With r²SCAN+rVV10, we obtain for the Mo(100)/single-layer Bi<sub>2</sub>Te<sub>3</sub> contact (remark: the sheet didn't stay whole) a work per unit area to rigidly separate the interface of 3.88 J/m², an interface distance d of 1.80 angstrom, a contact work function of 3.91 eV and a vacuum level change (sheet-covered minus bare surface) of 0.598 eV.
Calculations on hexagonal La(0001) deposited on cubic Si(111) with r²SCAN+rVV10 yield a closest atomic contact across the interface of 3.15 angstrom.
With hybrid DFT (HSE06), we obtain for N on Si's site in LiSi2N3 (Cmc21) a (2−/3−) thermodynamic transition level above the valence band edge of 4.17 eV and a (2−/3−) thermodynamic transition level below the conduction band edge of 2.34 eV.
With DFT (r2SCAN), we obtain for YSc2Al9 (P-3m1) a net magnetization of 0.00 μ_B/atom.
Calculations on the (100) surface of InAlAsSb (Pmn21) (10.8 Å film) with DFT-PBEsol yield a computed band gap of 1.06 eV.
With DFT (r2SCAN), we obtain for LaMgAl (No. 189) an ω<sub>p</sub> of 1.49 eV, a root mean square (RMS) electron velocity on the Fermi surface of 3.11 ×10⁵ m/s, an interconnect figure of merit ρλ of 74.4 ×10⁻¹⁶ Ω m², a lowest free-carrier plasma energy of 1.23 eV, a plasma frequency along the direction where it is highest of 1.90 eV and a figure of merit ρλ along the optimal transport axis of 47.6 ×10⁻¹⁶ Ω m².
Calculations on BaZr<sub>2</sub>F<sub>10</sub> (No. 15) with DFT (r2SCAN) yield a convex hull distance ΔE<sub>hull</sub> of 14 meV/atom, an E<sub>coh</sub> of 5.82 eV atom⁻¹ and a density of 4.24 g/cm3. When BaZr2F10 (β) is measured, the density is 4.35 g/cm³.
Calculations on BeCu2SiS4 (I-42m) (+3% biaxial strain in the (100) plane) with EV93 yield a computed lowest direct band-gap energy E<sub>dir</sub> of 1.829 eV.
Calculations on P2/c ZnWO4(110) on Fm-3m Rb2SnCl6(110) with r²SCAN+rVV10 with HSE06 band edges yield a valence band offset E<sub>v</sub>(ZnWO<sub>4</sub>) − E<sub>v</sub>(Rb<sub>2</sub>SnCl<sub>6</sub>) of -0.551 eV and a conduction band offset E<sub>c</sub>(ZnWO<sub>4</sub>) − E<sub>c</sub>(Rb<sub>2</sub>SnCl<sub>6</sub>) of 0.0212 eV.
With r²SCAN+rVV10 with HSE06 band edges, we obtain for Zn(0001) bonded to LaScO<sub>3</sub>(001) an electron barrier height of 2.21 eV.
Calculations on NbPd<sub>7</sub> (No. 139) with DFT (r2SCAN) yield a ΔH<sub>f</sub> of -0.29 eV atom⁻¹.
With r²SCAN+rVV10, we obtain for Y<sub>2</sub>Fe (No. 139) a ρλ along the worst axis of 21.4 ×10⁻¹⁶ Ω m².
Calculations on Be<sub>3</sub>Mg<sub>3</sub>SeTe<sub>5</sub> (No. 156) with DFT (LDA) yield a computed lowest direct band-gap energy E<sub>dir</sub> of 1.884 eV.
With r²SCAN shifted to the HSE06 gap, we obtain for NaYZn(SO4)3 (R3c) a refractive index in the long-wavelength limit of 1.56, a high-frequency dielectric constant of 2.44, a n at 589 nm of 1.57, an optical birefringence (λ → ∞) of 0.009, a birefringence at a wavelength of 589 nm of 0.009 and a reciprocal dispersive power of 71.
With r²SCAN+rVV10, we obtain for amorphous C78H22 at 2.063 g/cm³ (remark: a learned potential made the glass; this method failed its lab check; its conductivities tend to be low) a k<sub>AF</sub> (T = 600 K) of 2.02 W/m-K.
With DFT (r2SCAN), we obtain for SrAg2Ga2 (P4/nmm) a compression modulus of 62 GPa.